Simulation summary

When the (10-11) surface plane of AlCFe3 [R-3m, No. 166] is calculated with r²SCAN (remark: on the FeAl side of (10−11), N next to Fe, H to Al and Fe), the DFT-r2SCAN reaction barrier for NH3 dissociation from the adsorbed molecular precursor is 1.38 eV, the energy barrier for dissociating gaseous NH3 on the surface (r²SCAN) is 0.48 eV and the transition-state energy ETS for dissociative adsorption of NH3 (r²SCAN) is 0.479 eV.